First-principles data

orthorhombic K$_3$CrO$_4$ (Fmm2, orthorhombic) by r2SCAN+U and HSE06 → elastic constant (C44) 12.8 GPa, elastic constant (C55) 14.2 GPa, elastic constant (C66) 33.5 GPa
rhombohedral SbI3 (R-3) by r2SCAN+rVV10 and r2SCAN → strongest infrared line 83 cm-1, strongest infrared line's intensity 496 km/mol, total infrared intensity 842 km/mol, highest polar longitudinal frequency 180 cm-1
Ag2GeSeS2 (Cmc21) by DFT (r2SCAN) → gap slope with pressure 33.2 meV/GPa, theoretical gap slope with log volume -1.81 eV, theoretical least direct gap slope with log volume -1.75 eV, hydrostatic bulk modulus 54.4 GPa
orthorhombic K$_2$SO$_4$ (Pnma, orthorhombic) by r2SCAN+D3 → theoretical band gap 6.44 eV
AgZrTeO6 (C2/c) by DFT (r2SCAN) → energy above hull 87 meV/atom, cohesive energy 4.74 eV/atom, density 5.80 g/cm³, formation energy with spin-orbit coupling -1.638 eV/atom
hexagonal CoCN$_2$ (P6$_3$/mmc, hexagonal) by DFT (r2SCAN) → energy of formation 0.10 eV per atom
PtB (I4/mmm) by DFT (r2SCAN) → lowest optical phonon at the zone centre (negative if imaginary) 116.9 cm⁻¹, resistivity from phonons at 300 K (in the basal plane) 6.893 μΩ cm, resistivity from phonons at 300 K (along c) 18.37 μΩ cm, electron-phonon coupling constant λ 0.108, electrons' mean free path at 300 K 42.19 nm
orthorhombic Ac$_2$CoSi$_3$ (Fmmm, orthorhombic) by DFT (r2SCAN) → field gradient Vzz (Co) -9.39 ×10²¹ V/m², field gradient's asymmetry (Co) 0.79, quadrupole coupling size (Co) 95.4 MHz, highest NQR line (Co) 19.1 MHz
tetragonal LaPd$_2$F$_{11}$ (I4/mcm, tetragonal) by hybrid DFT (HSE06) → electronic permittivity 2.85, refractive index 1.69, birefringence 0.061, reflectance below the gap 0.066, electronic polarisability 18.9 Å³ per formula unit
orthorhombic Fe$_5$NiPt$_2$ (Pbam, orthorhombic) by r2SCAN + spin-orbit coupling → spin magnetisation 1.85 T
orthorhombic K$_{40}$BiCu$_7$O$_{16}$Se$_8$ (Imm2, orthorhombic) by HSEsol → volume 26.7 Å³ per atom
Sr4NiZn3 (Pmm2) by DFT (r2SCAN) (remark: metallic, and in good metals electrons carry most of the heat) → bulk over shear modulus 2.21, longitudinal sound speed 3.19 km/s, transverse sound speed 1.69 km/s, mean sound speed 1.89 km/s, Debye temperature 182 K, minimum lattice thermal conductivity 0.38 W/(m K)
hexagonal Ca$_2$Ni$_3$Ge (P6$_3$/mmc, hexagonal) by DFT (r2SCAN) → unscreened plasma energy of free electrons 3.14 eV, least unscreened plasma energy over polarisations 2.18 eV, lowest plasmon 13.46 eV, plasmonic quality −ε1/ε2 at 633 nm 0.43, sunlight absorbed by an opaque piece 41 %, daylight through a 10 nm film 34 %
NaSn2(PO4)3 (R-3c) by DFT (r2SCAN) → volume 13.4 Å³ per atom
Cu₂SnSTeSe (P2₁) by M06-HF → theoretical band gap 5.68 eV
monoclinic Pb$_3$Be$_3$S$_2$Se$_4$ (Cm, monoclinic), -1.5% axial strain in the [010] direction by TASK → hole mass (harmonic mean over directions) 0.721 m_e
monoclinic SrZrSi$_2$O$_7$ (P2$_1$/c, monoclinic) by DFT (r2SCAN) → mean phonon frequency (Sr) 123 cm-1, mean phonon frequency (Zr) 230 cm-1, mean phonon frequency (Si) 595 cm-1, mean phonon frequency (O) 486 cm-1
rhombohedral LiTbSe$_2$ (R$\bar{3}$m, rhombohedral), lithium vacancy (V$_{\mathrm{Li}}$), in the growth regime where the defect forms most readily by r2SCAN with HSE06 band edges (remark: further charges may be stable) → formation energy with Fermi level in mid gap 0.13 eV
rhombohedral KPt$_2$S$_3$ (R$\bar{3}$m, rhombohedral) by DFT (r2SCAN) → mean Bader basin volume (K) 22.5 Å³, mean Bader basin volume (Pt) 20.0 Å³, mean Bader basin volume (S) 25.4 Å³
monoclinic Sr(IO$_3$)$_2$·H$_2$O (C2/c, monoclinic) by DFT (r2SCAN) (remark: has imaginary modes) → most imaginary phonon frequency -26 cm-1, highest phonon frequency 3607 cm-1, highest longitudinal phonon frequency at gamma 3607 cm-1
tetragonal Ti$_6$CoPt (I4/mmm, tetragonal), under biaxial strain of +2% in the (001) plane by MS-PBEl (remark: doubtful: the average over energy may be far from the value at the Fermi level itself, and can even change the other way) → density of states within about 0.2 eV of the Fermi level 1.262 states/eV per atom
tetragonal Na$_4$RuSi (P4/nmm, tetragonal) by DFT (r2SCAN) → shear modulus 11 GPa, Young's modulus 28 GPa
rhombohedral LaEuTe$_2$ (R$\bar{3}$m, rhombohedral) by r2SCAN+rVV10 → net moment 0.00 μB per atom
HfSi on InGaAs2(001) by r2SCAN with HSE06 band edges (remark: this method failed a lab check: a barrier's change between two contacts on one III–V crystal; this method failed a lab check: a barrier's change between two nitrides or other such compounds on Si or Ge) → electron barrier -0.0636 eV, hole barrier 0.583 eV